Simulation summary

| Crystal | Space group | System | Method | Remark | Result | measured |
|---|---|---|---|---|---|---|
| Mg2 O1 Sc6 | Fm-3m, cubic | - | r2SCAN | - | magnetic moment 0.1 μB per atom | - |
| tetragonal double perovskite Sr2CaWO6 | - | substitutional La on the Sr site, in the growth limit that most favours this defect | r2SCAN with HSE06 band edges | further charges may be stable; The perfect crystal gains by a distortion that a defect or a carrier set off in another calculation, so it is probably unstable at 0 K, and these numbers are for the undistorted form | formation energy with Fermi level in mid gap -1.52 eV | - |
| tetragonal Zn3P2 | - | - | vdW-DF3-opt2 | - | formation energy -0.2 eV per atom | formation enthalpy -159 kJ/mol (tetragonal, 298 K) |
| Au1 Pt9 Sn2 | P4/mmm, tetragonal | - | r2SCAN | - | states at the Fermi level per eV per atom of its element (Pt 5d) 0.90; states at the Fermi level per eV per atom of its element (Au 5d) 0.34; states at the Fermi level per eV per atom of its element (Sn 5s) 0.16; states at the Fermi level per eV per atom of its element (Sn 5p) 0.14 | - |